Computed values

formula & symmetry & system & functional & result \\
\hline
Co2Ga2Sn & P-3m1 & (0001) surface, 4.9 Å film & PBEsol+DMFT & linear specific heat coefficient γ 9.370 mJ/(mol K²) \\
LaYO₂Se & P2₁/m & - & r2SCAN & vibrational entropy at 50 K 14.0 J/(mol K); vibrational entropy at 100 K 44.5 J/(mol K); vibrational entropy at 200 K 98.5 J/(mol K); vibrational entropy at 298 K 139.0 J/(mol K); vibrational entropy at 600 K 219.5 J/(mol K); vibrational entropy at 1000 K 281.5 J/(mol K) \\
BaCaTe₂ & R3̄m & - & r²SCAN+rVV10 & heat capacity at 50 K and constant volume 52.8 J/(mol K); heat capacity at 100 K and constant volume 82.4 J/(mol K); heat capacity at 200 K and constant volume 94.8 J/(mol K); heat capacity at 298 K and constant volume 97.6 J/(mol K); heat capacity at 600 K and constant volume 99.2 J/(mol K); heat capacity at 1000 K and constant volume 99.6 J/(mol K) \\
Ca3Zn2Sn & Cmmm & - & r2SCAN & E_hull 138 meV atom⁻¹; energy of cohesion 2.48 eV atom⁻¹; density of states at the Fermi level 0.54 per eV per atom; band-structure Sommerfeld coefficient γ_band 7.68 mJ/(mol K²); mass density 3.97 g cm⁻³; heat of formation with spin-orbit effects included -0.404 eV atom⁻¹ \\
Rh₈SnGe₂ & Immm & - & r2SCAN & E_hull 89 meV atom⁻¹; energy of cohesion 5.23 eV atom⁻¹; density of states at the Fermi level 0.85 per eV per atom; band-structure Sommerfeld coefficient γ_band 22.1 mJ/(mol K²); mass density 11.15 g cm⁻³; heat of formation with spin-orbit effects included -0.269 eV atom⁻¹ \\
Rb₃Mn₂I₈ & R3̄m & - & r²SCAN+U+rVV10 & E_hull 82 meV atom⁻¹; density of states at the Fermi level 0.53 per eV per atom; band-structure Sommerfeld coefficient γ_band 16.1 mJ/(mol K²); mass density 4.02 g cm⁻³; heat of formation with spin-orbit effects included -1.104 eV atom⁻¹ \\
CsCd4P3 & P4/mmm & - & r²SCAN+rVV10 & vibrational entropy at 50 K 65.6 J/(mol K); vibrational entropy at 100 K 148.0 J/(mol K); vibrational entropy at 200 K 261.6 J/(mol K); vibrational entropy at 298 K 336.0 J/(mol K); vibrational entropy at 600 K 472.0 J/(mol K); vibrational entropy at 1000 K 572.8 J/(mol K) \\
NiGaS₂ & I2₁2₁2₁ & - & r2SCAN & E_hull 48 meV atom⁻¹; energy of cohesion 3.97 eV atom⁻¹; density of states at the Fermi level 0.06 per eV per atom; band-structure Sommerfeld coefficient γ_band 0.60 mJ/(mol K²); mass density 4.45 g cm⁻³ \\
Ta3Nb2CrC6 & P3m1 & -3% uniaxial strain along [1-100] & PBEsol+DMFT & linear specific heat coefficient γ 35.51 mJ/(mol K²) \\
CaNiSi₂O₆ & C2/c & - & r²SCAN+U & heat capacity at 50 K and constant volume 15 J/(mol K); heat capacity at 100 K and constant volume 59 J/(mol K); heat capacity at 200 K and constant volume 127 J/(mol K); heat capacity at 298 K and constant volume 167 J/(mol K); heat capacity at 600 K and constant volume 219 J/(mol K); heat capacity at 1000 K and constant volume 237 J/(mol K) \\
GaSnAsO₆ & P3̄1c & - & r2SCAN & heat capacity at 50 K and constant volume 13.5 J/(mol K); heat capacity at 100 K and constant volume 48.6 J/(mol K); heat capacity at 200 K and constant volume 115.2 J/(mol K); heat capacity at 298 K and constant volume 157.5 J/(mol K); heat capacity at 600 K and constant volume 203.4 J/(mol K); heat capacity at 1000 K and constant volume 216.0 J/(mol K) \\
Ba2Rh5Ge4 & Fmmm & - & r2SCAN & E_hull 44 meV atom⁻¹; energy of cohesion 4.97 eV atom⁻¹; density of states at the Fermi level 0.52 per eV per atom; band-structure Sommerfeld coefficient γ_band 13.4 mJ/(mol K²); mass density 8.20 g cm⁻³ \\
Ti₂NbRh₃ & P4/mmm & - & r2SCAN & E_hull 32 meV atom⁻¹; energy of cohesion 6.05 eV atom⁻¹; density of states at the Fermi level 1.03 per eV per atom; band-structure Sommerfeld coefficient γ_band 14.58 mJ/(mol K²); mass density 9.16 g cm⁻³ \\
Ni₁₂GaB₅ & Immm & - & r2SCAN & E_hull 39 meV atom⁻¹; energy of cohesion 5.25 eV atom⁻¹; density of states at the Fermi level 0.44 per eV per atom; band-structure Sommerfeld coefficient γ_band 18.7 mJ/(mol K²); mass density 8.33 g cm⁻³ \\
Sc₃HfH₈ & Pm3̄m & - & r²SCAN, harmonic & ratio of upper to lower edge energy of the lowest-energy phonon gap with the r2SCAN meta-GGA (taken as 1 if gapless) 1.31; zero-point energy EZP from r2SCAN phonons 155.6 meV atom⁻¹; r2SCAN vibrational entropy at 298 K 124 J/(mol K) \\
Sr₃Rh₇Cu₂ & R3̄m & - & r2SCAN & E_hull 9 meV atom⁻¹; energy of cohesion 4.47 eV atom⁻¹; density of states at the Fermi level 0.75 per eV per atom; band-structure Sommerfeld coefficient γ_band 21.1 mJ/(mol K²); mass density 8.63 g cm⁻³ \\